Calculated properties

[r2SCAN] monoclinic Ga9 La1 Pd3 (space group No. 12): unscreened plasma energy of free electrons = 4.35 eV, least unscreened plasma energy over polarisations = 4.19 eV, lowest plasmon = 14.03 eV, plasmonic quality −ε1/ε2 at 633 nm = 0.40, sunlight absorbed by an opaque piece = 31 %, daylight through a 10 nm film = 16 %
[r2SCAN] AgHf4S8 (space group F-43m): unscreened plasma energy of free electrons = 2.26 eV, lowest plasmon = 0.86 eV, width of clear window above plasmon = 0.40 eV, sunlight absorbed by an opaque piece = 74 %, daylight through a 10 nm film = 72 %, mean interband ε2 from 800 to 2500 nm = 1.3
[r2SCAN] orthorhombic Ga2 Y1 Zn3 (space group No. 71): unscreened plasma energy of free electrons = 3.84 eV, least unscreened plasma energy over polarisations = 3.39 eV, lowest plasmon = 13.85 eV, plasmonic quality −ε1/ε2 at 633 nm = 0.05, sunlight absorbed by an opaque piece = 37 %, daylight through a 10 nm film = 12 %
[r2SCAN] monoclinic Ga2 Ge1 Pd8 (space group No. 12): unscreened plasma energy of free electrons = 4.05 eV, least unscreened plasma energy over polarisations = 3.70 eV, plasmonic quality −ε1/ε2 at 633 nm = 0.28, sunlight absorbed by an opaque piece = 39 %, daylight through a 10 nm film = 27 %, width of hyperbolic range = 0.00 eV